First-principles data

CuCo2 in C2/m
functional: GGA-PBEsol
conventional cell volume: 128.2 Å³
number of atoms in the cell: 12